Formula, Space group, Case, Functional, Total magnetic moment per atom [μB per atom]
NaV(HPO₄)₂, C2/c, -, r2SCAN+U, 0.00
CoTi₂O₅, Cmcm, -, r2SCAN+U, 0.00
MnRhPd₁₄, Amm2, -, DFT-r2SCAN, 0.68
TiCu₃, Pm-3m, -, mBEEF, 0.50
GaHfF7, Cmmm, -, r2SCAN+rVV10, 0.00
Fe₃Ni₂N, C2/m, -, DFT-r2SCAN, 1.55
Cs₂U₂NpSe₆, C2/m, -, r2SCAN+rVV10, 0.82
TiH2Cl3, P63/mmc, -, r2SCAN+U+rVV10, 0.00
CdInAsS, P3m1, -, r2SCAN+rVV10, 0.00
Cu₂NiO₃, Pmmn, -, r2SCAN+U, 0.00
Sr₄MnTaO₈, Cmmm, -, r2SCAN+U, 0.00
ZnAlB₆, Cmce, -, DFT-r2SCAN, 0.00
MnAl, Pm-3m, +0.8% biaxial strain in the (110) plane, rSCAN, 1.71
KNaPaCl6, P-31c, -, r2SCAN+rVV10, 0.11
AgCu2ZrCl8, P-1, -, r2SCAN+rVV10, 0.00
Li₄Ni₃Co₃O₁₂, P-1, -, r2SCAN+U, 0.00